Calculated properties

Sr2Rh3Sn (No. 166); r²SCAN; bulk resistivity times mean free path along the axis where the product is largest: 19.5 ×10⁻¹⁶ Ω m²
MoCr3N (No. 221); r²SCAN; wavelength of the reflectance dip: 490 nm; minimum reflectance of the dip: 55 %
CsBeUS4 (P21/m); r2SCAN+rVV10; E_hull: 45 meV/atom; cohesion energy: 4.75 eV per atom; volumetric mass density: 4.98 g/cc; energy of formation including the spin-orbit interaction: -1.485 eV per atom
NiSb on InP(001); r2SCAN with HSE06 band edges (remark: this method failed a lab check: a barrier's change between two contacts on one III–V crystal; this method failed a lab check: a barrier's change between two nitrides or other such compounds on Si or Ge); n-type Schottky barrier: 0.349 eV; p-type Schottky barrier: 0.988 eV
Li2CeN2 (P-3m1), holes; r2SCAN+SOC (remark: The undoped crystal's own electrons and holes change the coefficient by 10 μV/K or more up to 10¹⁸ per cm³ at 900 K, and the second set's often at heavier doping and lower temperature too. Those values hang on the gap, and on giving electrons and holes the same relaxation time. r2SCAN usually makes a gap too narrow. HSE06 gives these bands a gap of 2.68 eV); S at carrier concentration 1e+18 cm⁻³ and T = 300 K: 560 uV/K; S at carrier concentration 1e+19 cm⁻³ and T = 300 K: 363 uV/K; S at carrier concentration 1e+20 cm⁻³ and T = 300 K: 179 uV/K; S at carrier concentration 1e+21 cm⁻³ and T = 300 K: 82 uV/K
C6H2BrF3 (No. 7); HSE; calculated Eg^dir: 5.29 eV; calculated Eg^SOC: 5.27 eV
monazite-type LaAsO4 (P21/c); r²SCAN; n-type DOS effective mass: 0.57 m_e; effective DOS Nc (T = 300 K): 1.1e+19 cm⁻³; E_CB2 − E_CB1: 0.29 eV; hole mass: 4.0 m_e; mh* (DOS): 4.1 m_e; valence-band effective DOS at 300 K: 2.1e+20 cm⁻³
YAlB (No. 63); GGA-PBEsol; softest optical mode frequency at q = 0 (negative if unstable): 101.6 1/cm; electron-phonon coupling strength λ: 0.425; electron mean free path at 300 K: 6.454 nm